First-principles data

PbGa2O5 (Cmcm) by DFT (r2SCAN) → electrons per atom (filled shells, Ga 4p) 0.7, band centre from the valence band top (filled shells, Ga 4p) -3.11 eV, electrons per atom (filled shells, O 2p) 4.9, band centre from the valence band top (filled shells, O 2p) -2.08 eV
AcLaO₂Se (No. 107) by DFT (r2SCAN) → nearest neighbours (La–O) 2.37 Å, nearest neighbours (Ac–O) 2.45 Å, nearest neighbours (Ac–Se) 3.49 Å
ordered Hf₀.₇₅Zr₀.₂₅O₂ (No. 10) by hybrid DFT (HSE06) → volume 12.5 Å³ per atom
Ni₅Lu (No. 191) by BEEF-vdW → magnetic moment 0.26 μB per atom
RhZr₂Mg (No. 99), +1% uniaxial strain along [110] by DFT (r2SCAN) → density of states within about 0.2 eV of the Fermi level 0.464 states/eV per atom, mean Fermi velocity 4.223 10⁵ m/s, energy relative to the unstrained cell 0.730 meV/atom, uniaxial stress, positive in tension 1.243 GPa
La2NiAg (P21/m) by DFT (r2SCAN) → electrons per atom (filled shells, La 5d) 2.3, band centre from the Fermi level (filled shells, La 5d) -1.73 eV, electrons per atom (filled shells, La 4f) 0.2, band centre from the Fermi level (filled shells, La 4f) -1.49 eV, electrons per atom (filled shells, Ni 3d) 8.8, band centre from the Fermi level (filled shells, Ni 3d) -1.88 eV
Mg₂GeSiP₄ (No. 82) by DFT (PBEsol) → volume 21.3 Å³ per atom
La6IrZn5 (Cmmm) by DFT (r2SCAN) → states at Fermi level with spin-orbit coupling 0.73 per eV per atom, cohesive energy with spin-orbit coupling 3.48 eV/atom
Sn₄Ni₂Mg (No. 166) by DFT (r2SCAN) → unscreened plasma energy of free electrons 5.26 eV, least unscreened plasma energy over polarisations 3.96 eV, lowest plasmon 14.42 eV, sunlight absorbed by an opaque piece 38 %, daylight through a 10 nm film 19 %, width of hyperbolic range 0.00 eV
MoTe₂ monolayer/Hf(0001) by r²SCAN+rVV10 with HSE06 band edges (remark: this method failed a lab check: a barrier's change between two contacts, against spectra) → electron barrier 0.622 eV, hole barrier 0.754 eV
3R-TaS₂ by vdW-DF3-opt2 → density 7.07 g/cm³, energy above competing phases -3 meV/atom, states at Fermi level 0.79 per eV per atom; vs expt.: TaS2 (hexagonal): density 6.86 g/cm³ (298 K)
F-43m CdS(110) on P63mc InN(11-20) by r²SCAN+rVV10 → work of separation 0.90 J/m², shortest distance across 2.20 Å, interface dipole 0.46 eV